Formula & Space group & Case & Method & Remark & Result & experiment \\
\hline
Al$_6$C$_3$N$_2$ & R-3m & vacancy on the N sublattice, growth conditions most conducive to defect formation & r2SCAN with HSE06 band edges & further charges may be stable & ΔH$_f$ (E$_F$ = E$_{VBM}$ + E$_g$/2) 1.10 eV & - \\
Sc$_5$GaN$_6$ & P2/m & - & HSE06 & - & ΔH$_f$ -1.73 eV/atom & - \\
V2MoCr & Fm-3m & - & PET-OMAD-S (machine-learned potential) & - & arithmetic mean of the Voigt and Reuss shear moduli 48.31 GPa; VRH Young's modulus 134.7 GPa; elastic stiffness coefficient c$_{11}$ 335.5 GPa; elastic stiffness coefficient c$_{12}$ 149.6 GPa; elastic stiffness coefficient c$_{44}$ 30.18 GPa; Poisson's ratio (Hill) 0.394 & - \\
TlNi$_2$S$_2$ & I4/mmm & - & r2SCAN & - & pressure derivative of the highest mode frequency 6.5 cm-1/GPa; mode Grüneisen parameter γ of the highest optical phonon 1.03; min. Grüneisen γ (modes ≥ 50 cm-1) 1.03; bulk modulus B 51 GPa & - \\
ScMg$_2$Au & F-43m & - & r2SCAN & - & optical absorption per unit volume of a small spherical particle in water between 400 and 700 nm 18 μm²/μm³; optical absorption per unit volume of a small spherical particle in water between 700 and 1350 nm 5.1 μm²/μm³ & - \\
inverse perovskite La$_3$InO & - & - & r2SCAN & - & intrinsic resistivity at 300 K 25.2 μΩ-cm & - \\
Cu$_2$TeBr$_6$ & R-3 & - & PET-OMat-S+D3(BJ) (machine-learned potential) & - & V/N 27.5 Å3/atom & - \\
Zn$_2$CoCl$_6$ & C2/c & - & r2SCAN+U+rVV10 & - & Zn–Cl nearest-neighbor distance 2.26 Å; Co–Cl nearest-neighbor distance 2.29 Å & - \\
Sc2Rh2Ga3Al & Cm & - & r2SCAN & - & Rh–Al nearest-neighbor distance 2.49 Å; Rh–Ga nearest-neighbor distance 2.52 Å; Sc–Rh nearest-neighbor distance 2.67 Å & - \\
Hf$_4$NiP & P4/mcc & - & r2SCAN & - & absolute value of the nuclear quadrupole coupling constant of nickel 12.4 MHz; highest NQR transition frequency for Ni 6.19 MHz; EFG V$_{zz}$ (P) 7.50 ×10²¹ V/m²; asymmetry parameter η of the P EFG tensor 0.00 & - \\
Ga$_2$O$_6$BrCl & R3m & - & r2SCAN & - & bulk elastic modulus 18 GPa & - \\
GaAl7O12 & R-3 & at 600 K & r2SCAN & - & cutoff frequency for 50% of the phonon heat transport 101 cm-1; cutoff frequency for 90% of the phonon heat transport 393 cm-1 & - \\
SrGaB$_2$O$_6$ & R-3 & +1% equibiaxial strain in (0001), other strain components zero & r2SCAN & - & lowest Γ-point phonon frequency excluding acoustic modes (imaginary reported as negative) 122.1 cm-1 & - \\
Rb$_2$MnSe$_3$ & Cmcm & - & r2SCAN+rVV10 & - & per-atom electron population of the occupied Rb(4p) states 6.0; band center ε_4p − E$_F$ of occupied Rb states -11.04 eV; per-atom electron population of the occupied Mn(3d) states 5.4; band center ε_3d − E$_F$ of occupied Mn states -3.03 eV; per-atom electron population of the occupied Se(4p) states 4.9; band center ε_4p − E$_F$ of occupied Se states -2.13 eV & - \\
cubic perovskite CsCdBr$_3$ & - & - & r2SCAN+rVV10 & - & crystal density 4.86 g/cm^3; formation energy with respect to competing phases 18 meV atom⁻¹; cohesive energy 2.79 eV/atom & CsCdBr3 (hexagonal, P63/mmc): density 4.77 g/cm³ \\
Mg4Zn3Ga & R-3m & - & r2SCAN & - & density of states at the Fermi level 0.32 per eV per atom & - \\
MgHgP$_2$O$_7$ & P-1 & - & r2SCAN shifted to the HSE06 gap & - & static index of refraction (electronic only) 1.75; ε$_∞$ 3.06; refractive index n (λ = 589 nm) 1.77; long-wavelength Δn 0.068; Δn(589 nm) 0.075; Abbe number V$_d$ 46 & - \\
Ca2PdAg6 & C2/m & - & r2SCAN & - & Pd–Ag nearest-neighbor distance 2.67 Å; first-neighbor distance r(Ag–Ag) 2.82 Å; Ca–Pd nearest-neighbor distance 2.92 Å & - \\
ordered MgTe$_{0.5}$Se$_{0.5}$ & I-42d & self-trapped electron polaron & r2SCAN+rVV10 & no self-trapped carrier was found & polaron self-trapping energy 0.00 eV & - \\
In$_4$SnO$_8$ & C2/m & -1.6% uniaxial deformation along [001] & r2SCAN & - & ε$_s$ 10.2 & - \\
Y2Ir3CuSi4 & P-4m2 & - & r2SCAN & - & per-atom electron population of the occupied Y(4d) states 2.1; band center ε_4d − E$_F$ of occupied Y states -2.87 eV; per-atom electron population of the occupied Ir(5d) states 8.2; band center ε_5d − E$_F$ of occupied Ir states -3.43 eV; per-atom electron population of the occupied Cu(3d) states 9.7; band center ε_3d − E$_F$ of occupied Cu states -3.68 eV & - \\
CaAg2Al3 & P6/mmm & - & r2SCAN & - & ΔH$_f$ -0.30 eV/atom & - \\
La$_4$AgZn$_2$Al & R-3m & - & r2SCAN & - & bulk elastic modulus 50 GPa & - \\
PuCoGa & P-62m & - & r2SCAN & - & density of states at the Fermi level 1.06 per eV per atom & - \\
Ni$_2$Rh & Immm & - & r2SCAN & metallic, and in good metals electrons carry most of the heat & K/μ 2.09; longitudinal speed of sound 6.03 km s⁻¹; transverse elastic wave velocity v$_t$ 3.26 km s⁻¹; Debye velocity 3.64 km s⁻¹; Debye temperature 475 K; lower limit of lattice thermal conductivity 1.3 W m-1 K-1 & - \\
BaCdPt$_2$Ga & I-4m2 & - & AM05 & - & electronic density of states near the Fermi level (within about 0.2 eV) 0.478 states/eV per atom & - \\
KYMg$_{17}$ & R3m & - & r2SCAN & - & crystal density 1.88 g/cm^3; formation energy with respect to competing phases 46 meV atom⁻¹; cohesive energy 1.77 eV/atom; DOS(E$_F$) 0.43 per eV per atom & - \\
VPtAl$_2$ & P4/mmm & - & HSE06 & - & electronic density of states near the Fermi level (within about 0.2 eV) 0.497 states/eV per atom; average Fermi velocity 4.502 10⁵ m/s; arithmetic mean of the Voigt and Reuss shear moduli 72.76 GPa; VRH Young's modulus 192.6 GPa; elastic stiffness coefficient c$_{11}$ 272.7 GPa; elastic stiffness coefficient c$_{12}$ 152.7 GPa & - \\
W$_3$Pb & Pm-3n & biaxially strained by +1.5% in the (111) plane & HSE06 & - & calculated bandgap 0.00 eV & - \\
CsTl$_2$MnCl$_5$ & I4/mcm & - & r2SCAN+U+rVV10 & - & per-axis rms displacement of Cs atoms from equilibrium at 0 K 0.050 Å; per-axis rms displacement of Tl atoms from equilibrium at 0 K 0.049 Å; per-axis rms displacement of Mn atoms from equilibrium at 0 K 0.054 Å; per-axis rms displacement of Cl atoms from equilibrium at 0 K 0.069 Å & - \\
CoRh$_3$Pt & Cmcm & - & r2SCAN & - & magnetic moment per atom 0.00 μB/atom & - \\
Ag2SnAsTe4 & P2/m & - & r2SCAN+rVV10 & - & spectral reflectance R(λ) at 450 nm 66 %; spectral reflectance R(λ) at 550 nm 66 %; spectral reflectance R(λ) at 633 nm 67 %; spectral reflectance R(λ) at 650 nm 66 % & - \\